Calculations on CoF4Fe (Pnc2) with r²SCAN+U yield an energy above hull of 21 meV/atom and a density of 4.44 g/cm³.

Calculations on NaGa(SeO4)2 (C2/m) with r2SCAN yield an energy above hull of 0.0 meV/atom, a cohesive energy of 3.83 eV/atom and a density of 4.04 g/cm³.

With r²SCAN+rVV10, we obtain for C6H10N4O4 (P-1) an energy above hull of 257 meV/atom, a cohesive energy of 4.54 eV/atom and a density of 1.64 g/cm³.

With r²SCAN+rVV10, we obtain for FrHgPuSe3 (Cmcm) an energy above hull of 0.0 meV/atom, a density of 7.71 g/cm³ and a formation energy with spin-orbit coupling of -1.316 eV/atom.

Calculations on ZrV2O7 (Pa-3) with r2SCAN yield an energy above hull of 0.0 meV/atom, a cohesive energy of 6.38 eV/atom and a density of 2.86 g/cm³. As measured, it has a density of 3.0223 g/cm³ (cubic, ceramic, 300 K, XRD Rietveld refinement).

With r2SCAN, we obtain for β-N4Si3 (P63/m) an energy above hull of 0.0 meV/atom, a cohesive energy of 6.02 eV/atom and a density of 3.20 g/cm³. Experimentally, it has a density of 3.1 g/cm³ (β, ceramic, hot-pressed). Experimentally, N4Si3 (α, P31c) has a cohesive energy of 3993.2 kJ/mol.

Calculations on C4H6N4O8 (P-1) with r²SCAN+rVV10 yield an energy above hull of 759 meV/atom, a cohesive energy of 4.14 eV/atom and a density of 1.86 g/cm³.

With r²SCAN+rVV10, we obtain for C7H13ClN2O (P-1) an energy above hull of 234 meV/atom, a cohesive energy of 4.28 eV/atom and a density of 1.38 g/cm³.

Calculations on Tl2CaP2O6 (R-3m) with r2SCAN yield an energy above hull of 29 meV/atom, a cohesive energy of 4.98 eV/atom, a density of 5.90 g/cm³ and a formation energy with spin-orbit coupling of -2.214 eV/atom.

Calculations on O6PuRb2Tl3 (C2/m) with r²SCAN+U yield an energy above hull of 49 meV/atom and a density of 7.63 g/cm³.

With r2SCAN, we obtain for Rb2TiOs3O12 (C2) an energy above hull of 29 meV/atom, a cohesive energy of 5.25 eV/atom, a density of 6.25 g/cm³ and a formation energy with spin-orbit coupling of -1.666 eV/atom.

Calculations on Cu2ScO4 (I41/a) with r2SCAN yield an energy above hull of 5 meV/atom, a cohesive energy of 5.13 eV/atom and a density of 5.67 g/cm³.

With r²SCAN+rVV10, we obtain for AgGaI4O12 (P-1) an energy above hull of 0.0 meV/atom, a cohesive energy of 3.17 eV/atom, a density of 5.73 g/cm³ and a formation energy with spin-orbit coupling of -0.588 eV/atom.

With r²SCAN+rVV10, we obtain for Mg3[BPO4(OH)3]2·6H2O (P-1) an energy above hull of 0.0 meV/atom, a cohesive energy of 4.56 eV/atom and a density of 2.27 g/cm³. As measured, Mg3[BPO4(OH)3]2·6H2O (P-1) has a density of 2.204 g/cm³ (lüneburgite, triclinic, calculated from X-ray cell).

Calculations on Br4F2PuRb2 (C2/m) with r²SCAN+rVV10 yield an energy above hull of 54 meV/atom, a cohesive energy of 3.86 eV/atom, a density of 4.82 g/cm³ and a formation energy with spin-orbit coupling of -2.421 eV/atom.

Calculations on As3KO12Sn2 (R-3c) with r2SCAN yield an energy above hull of 13 meV/atom, a cohesive energy of 4.39 eV/atom, a density of 4.17 g/cm³ and a formation energy with spin-orbit coupling of -1.604 eV/atom.

With r2SCAN, we obtain for AcK4Np3O12 (Im-3m) an energy above hull of 44 meV/atom, a cohesive energy of 5.64 eV/atom, a density of 6.42 g/cm³ and a formation energy with spin-orbit coupling of -2.973 eV/atom.

Calculations on C4H12N2O13Sr2 (P-1) with r²SCAN+rVV10 yield an energy above hull of 336 meV/atom, a cohesive energy of 4.42 eV/atom and a density of 2.26 g/cm³.

With r²SCAN+rVV10, we obtain for C13H17NO4 (P-1) an energy above hull of 137 meV/atom, a cohesive energy of 4.79 eV/atom and a density of 1.39 g/cm³.

With r²SCAN+U, we obtain for Ba4CrO12Sn3 (Im-3m) an energy above hull of 47 meV/atom, a density of 7.02 g/cm³ and a formation energy with spin-orbit coupling of -2.528 eV/atom.

Calculations on NaO6TaTe (P-31c) with r2SCAN yield an energy above hull of 34 meV/atom, a cohesive energy of 5.17 eV/atom, a density of 5.84 g/cm³ and a formation energy with spin-orbit coupling of -2.015 eV/atom.

With r2SCAN, we obtain for Li6O6Po (R-3m) an energy above hull of 0.0 meV/atom, a cohesive energy of 3.99 eV/atom, a density of 3.98 g/cm³ and a formation energy with spin-orbit coupling of -1.729 eV/atom.

Calculations on BS3Tb (Pna21) with r2SCAN (remark: 4f levels left out) yield an energy above hull of 15 meV/atom and a density of 4.58 g/cm³.

Calculations on Rb3Se2Te (P-62m) with r²SCAN+rVV10 yield an energy above hull of 35 meV/atom, a cohesive energy of 2.79 eV/atom, a density of 3.65 g/cm³ and a formation energy with spin-orbit coupling of -1.057 eV/atom.

With r²SCAN+rVV10, we obtain for Ca2I6Pb (R-3m) an energy above hull of 1 meV/atom, a cohesive energy of 3.28 eV/atom, a density of 4.72 g/cm³ and a formation energy with spin-orbit coupling of -1.434 eV/atom.

Calculations on O8PbRe2 (P31m) with r2SCAN yield an energy above hull of 0.0 meV/atom, a cohesive energy of 5.44 eV/atom, a density of 6.78 g/cm³ and a formation energy with spin-orbit coupling of -1.698 eV/atom. Measurements on O8PbRe2 (phase not stated) find a density of 6.93 g/cm³.

With r²SCAN+rVV10, we obtain for Cs3CePm3S8 (R-3m) (remark: 4f levels left out) an energy above hull of 21 meV/atom and a density of 4.24 g/cm³.

With r2SCAN, we obtain for HN3Th2 (P3m1) an energy above hull of 24 meV/atom, a cohesive energy of 6.27 eV/atom, a density of 9.80 g/cm³ and a formation energy with spin-orbit coupling of -1.499 eV/atom. When HN3Th2 (monoclinic) is measured, the density is 9.76 g/cm³ (powder, X-ray density).

With r²SCAN+rVV10, we obtain for AgSbSe2 (C2/c) an energy above hull of 0.0 meV/atom, a cohesive energy of 3.07 eV/atom, a density of 6.52 g/cm³ and a formation energy with spin-orbit coupling of -0.221 eV/atom. Experimentally, AgSbSe2 (Fm-3m) has a formation enthalpy of -91 kJ/mol, or -0.236 eV/atom (298 K, EMF). Experimentally, AgSbSe2 (halite, Fm-3m) has a density of 6.6 g/cm³.

With r2SCAN, we obtain for spinel Al5CuS8 an energy above hull of 0.0 meV/atom, a cohesive energy of 4.43 eV/atom and a density of 3.06 g/cm³. Experiment gives Cu0.5Al2.5S4 (alloy, spinel, Fd-3m) a density of 3.06 g/cm³ (X-ray density).

Calculations on CsF6RbW (P-31c) with r²SCAN+U yield an energy above hull of 52 meV/atom and a density of 4.14 g/cm³.

Calculations on K4Np3S8 (R-3m) with r²SCAN+rVV10 yield an energy above hull of 85 meV/atom, a cohesive energy of 4.57 eV/atom and a density of 4.13 g/cm³.